{"compound": "pyrochlore Sc2Si2O7", "space_group": "Fd-3m", "method": "r²SCAN", "magnetic moment per formula unit [μB]": 0.00}
{"compound": "In2ZrCl6", "space_group": "Fm-3m", "method": "r2SCAN+rVV10", "total spin moment [μB/formula unit]": 0.00}
{"compound": "Mn4FeCr3F20", "space_group": "P-1", "method": "HSE06", "magnetic moment per formula unit [μB]": 24.00}
{"compound": "CsPbIBr2", "space_group": "Pnma", "method": "r2SCAN+rVV10", "net magnetic moment per formula unit [μB]": 0.00}
{"compound": "BaN", "space_group": "C2/m", "method": "r2SCAN+D3", "magnetic moment [μB per formula unit]": 0.00}
{"compound": "Bi8MnAl7(BO3)16", "space_group": "C2", "method": "r²SCAN", "remark": "the magnetic order is undecided", "magnetic moment [μB per formula unit]": 4.0}
{"compound": "CsAlO2", "space_group": "Fd-3m", "method": "r2SCAN0", "magnetic moment [μB per formula unit]": 0.00}
{"compound": "LaPd3Se4", "space_group": "Pm-3n", "method": "r2SCAN+rVV10", "total spin moment per formula unit [μB]": 0.00}
{"compound": "Co3Cu2", "space_group": "P-3m1", "method": "BLYP", "remark": "another spin order may be lower", "magnetic moment [μB/formula unit]": 4.57}
{"compound": "B2 TiAu", "space_group": "Pm-3m", "method": "r²SCAN", "remark": "another spin order may be lower", "magnetic moment per formula unit [μB]": 1.11}
{"compound": "KMgSiP2", "space_group": "C2/m", "method": "r2SCAN+rVV10", "net moment [μB per formula unit]": 0.00}
{"compound": "LiNb2O4", "space_group": "Pnnm", "method": "GGA-PBE", "total magnetic moment [μB per formula unit]": 0.00}
{"compound": "MgZnO2", "space_group": "I4_1/amd", "method": "r2SCAN+rVV10", "magnetic moment per formula unit [μB]": 0.00}
{"compound": "RuAl2Si", "space_group": "P4_2/mnm", "method": "r²SCAN", "net moment per formula unit [μB]": 0.00}
{"compound": "Ca11Te9Cl4", "space_group": "R-3m", "method": "r2SCAN+rVV10", "magnetic moment per formula unit [μB]": 0.00}
{"compound": "CsBa2InPa2O9", "space_group": "P4/mmm", "method": "r²SCAN", "net magnetic moment [μB per formula unit]": 0.00}
{"compound": "AgCd2InS4", "space_group": "Cmmm", "method": "r2SCAN+rVV10", "total spin moment [μB/formula unit]": 0.00}
{"compound": "Mg4In14Sb17", "space_group": "Cm", "method": "r²SCAN", "magnetic moment per formula unit [μB]": 0.00}
{"compound": "CoSnBr6", "space_group": "C2/c", "method": "r2SCAN+U+rVV10", "net magnetic moment [μB/formula unit]": 0.00}
{"compound": "L12 Mn3Ir", "space_group": "Pm-3m", "method": "HSE06+D3", "magnetic moment per formula unit [μB]": 4.13}
{"compound": "RbScVCl6", "space_group": "P-31c", "method": "r2SCAN+U+rVV10", "total magnetic moment [μB/formula unit]": 3.00}
{"compound": "XA-type Fe2CoSi", "method": "GGA-PBEsol", "net magnetic moment [μB/formula unit]": 4.86}
{"compound": "CdCr2S4 thiospinel", "method": "revTPSS", "net moment per formula unit [μB]": 6.00}
{"compound": "fluorite CdF2", "space_group": "Fm-3m", "method": "GGA-PBE", "net magnetic moment per formula unit [μB]": 0.00}
{"compound": "ZrTi4WO13", "space_group": "C2/m", "method": "r2SCAN+rVV10", "total spin moment [μB/formula unit]": 0.00}
{"compound": "Ra2ZnF6", "space_group": "Fm-3m", "method": "HSE06", "magnetic moment [μB per formula unit]": 0.00}
{"compound": "Heusler MnCo2Sb", "space_group": "Fm-3m", "method": "r²SCAN", "net moment [μB per formula unit]": 6.0}
{"compound": "Th2Fe17", "space_group": "R-3m", "method": "GGA-PBEsol", "net moment [μB/formula unit]": 28.75}
{"compound": "BaGeTeO6", "space_group": "P312", "method": "r²SCAN", "magnetic moment [μB/formula unit]": 0.00}
{"compound": "SrMnO2", "space_group": "P4/mmm", "method": "r2SCAN+rVV10", "net magnetic moment [μB/formula unit]": 0.00}
{"compound": "Ti4IrCo", "space_group": "P4/mmm", "method": "r²SCAN", "remark": "other calculations of this phase find no net moment", "net moment per formula unit [μB]": 0.52}
{"compound": "Mn2RuNbO6", "space_group": "R3", "method": "PW91", "remark": "not the ground state", "total magnetic moment per formula unit [μB]": 9.0}